Q: What does r2SCAN+rVV10 give for amorphous 55In₂O₃·45SiO₂ (remark: a learned potential made the glass)?
A: The mass density ρm is 5.51 g cm⁻³.

Q: What does r2SCAN+rVV10 give for In2AlAsSe3 (Cm)?
A: The crystallographic density Dx is 4.96 g cm⁻³, the formation energy with respect to competing phases is 34 meV/atom and the atomisation energy per atom is 3.56 eV per atom.

Q: What does r²SCAN give for amorphous Ta₇₇N₂₃ (remark: a learned potential made the glass; some cells are partly ordered)?
A: The mass density ρm is 15.2 g cm⁻³.

Task: estimate the r2SCAN+rVV10 result for tetragonal K2SnCl6 (P4/mnc).
Answer: crystallographic density Dx 2.82 g cm⁻³
Experiment gives K2SnCl6 (cubic, Fm-3m) a density of 2.71 g/cm³.

Q: What does r2SCAN+rVV10 give for YHfSnN₃ (Pnma)?
A: The crystallographic density Dx is 7.58 g cm⁻³, the formation energy with respect to competing phases is 138 meV/atom and the atomisation energy per atom is 6.13 eV per atom.

Q: What does r2SCAN+U give for SnMo₂O₈ (C2/m) (without spin polarization)?
A: The crystallographic density Dx is 4.18 g cm⁻³.

Q: What does r²SCAN give for ScGa2Al3 (P-4m2)?
A: The crystallographic density Dx is 4.078 g cm⁻³, the average nearest-neighbour interatomic distance is 2.615 angstrom, the a-axis lattice constant is 4.066 angstrom, the lattice parameter c is 6.537 angstrom and the mean distance d_avg of the 12 nearest atoms from the Sc site is 2.862 angstrom.

Task: estimate the r2SCAN+U result for CaCo₆O₁₂ (C2/c).
Answer: crystallographic density Dx 4.48 g cm⁻³ and formation energy with respect to competing phases 106 meV/atom

Task: estimate the r²SCAN result for VAsO₅ (P1).
Answer: crystallographic density Dx 2.82 g cm⁻³ and atomisation energy per atom 4.65 eV per atom

Q: What does r²SCAN give for Sc3Ni2Ag3 (P-62m)?
A: The crystallographic density Dx is 6.916 g cm⁻³, the average nearest-neighbour interatomic distance is 2.701 angstrom, the a-axis lattice constant is 7.060 angstrom, the lattice parameter c is 3.203 angstrom and the mean distance d_avg of the 9 nearest atoms from the Ni site is 2.695 angstrom.

Task: estimate the r2SCAN+D3(BJ) result for Ga₂Al₃B₃P₈ (P6̄m2).
Answer: crystallographic density Dx 3.068 g cm⁻³, average nearest-neighbour interatomic distance 2.177 angstrom, a-axis lattice constant 3.513 angstrom, lattice parameter c 25.35 angstrom and mean distance d_avg of the 3 nearest atoms from the P site 2.199 angstrom

Task: estimate the r²SCAN result for Lu₆Nb₂C₇ (Fm3̄m).
Answer: crystallographic density Dx 10.31 g cm⁻³, formation energy with respect to competing phases 61 meV/atom, atomisation energy per atom 6.68 eV per atom and N(EF) 0.26 per eV per atom